Within r²SCAN, AmO2 in Fm-3m (+2.25% biaxial strain in the (001) plane) (remark: without LO-TO splitting) is found to have a highest phonon wavenumber at q = 0 (without LO–TO splitting) of 457 cm^-1.
cubic cadmium telluride in F-43m was studied in HSE06+D3, where its magnetic moment per atom equals 0.00 μ_B/atom.
Within r2SCAN+U, K<sub>2</sub>NiO<sub>4</sub>Pb in C2 is found to have a minimum nickel–oxygen bond distance d<sub>min</sub> of 1.96 Å, a minimum lead–oxygen bond distance d<sub>min</sub> of 2.08 Å and a minimum potassium–oxygen bond distance d<sub>min</sub> of 2.69 Å.
Pt<sub>4</sub>SSe<sub>9</sub>Sn in P3m1 was studied in rev-vdW-DF2, where its volume equals 21.5 Å³ per atom.
Eu<sub>2</sub>Ga<sub>9</sub>Rh<sub>3</sub> in Cmcm was studied in r²SCAN, where its electric field gradient (EFG) V<sub>zz</sub> at europium nuclei equals -1.79 ×10²¹ V/m², its electric field gradient asymmetry η at the europium nucleus equals 0.39, its modulus of the europium nuclear quadrupole coupling e²Qq/h equals 39.1 MHz and its frequency of the uppermost Eu NQR line equals 11.4 MHz.
Within r2SCAN+U, Al<sub>2</sub>B<sub>4</sub>Mn<sub>4</sub>O<sub>12</sub>Te in I-42m is found to have a G of 56 GPa and a Young's modulus (Y) of 149 GPa.
Within r2SCAN+U, B<sub>2</sub>MgMn<sub>2</sub>O<sub>6</sub> in R3 is found to have a linear pressure coefficient of E<sub>g</sub> of -4.3 meV/GPa, a computed derivative of the band gap with respect to ln V of 0.55 eV, a computed change in the smallest direct energy gap per unit volumetric strain of -0.27 eV, a fractional change in magnetic moment per fractional change in volume of 0.10 and a K of 128 GPa.
Ca<sub>7</sub>InN<sub>4</sub> in Pbam was studied in HSE06, where its computed bandgap equals 0.00 eV.
Within r²SCAN, Ca<sub>6</sub>N<sub>5</sub>Ni in P6<sub>3</sub>/mcm is found to have a mean Bader basin volume V<sub>Bader</sub> of Ca of 13.7 Å³, a mean Bader basin volume V<sub>Bader</sub> of Ni of 16.9 Å³ and a mean Bader basin volume V<sub>Bader</sub> of N of 20.4 Å³.
Within r²SCAN, AuGa<sub>5</sub>Te<sub>8</sub> in P-42m is found to have a computed direct band gap of 0.592 eV.
Within r²SCAN, the (100) surface of Ba4SrCa4 in I4/mmm (ending in Ba over 2 Ca) is found to have a WF of 2.59 eV.
The (311) surface of CoAl2 in Fm-3m (no spin) was studied in PBEsol, where its WF equals 4.30 eV.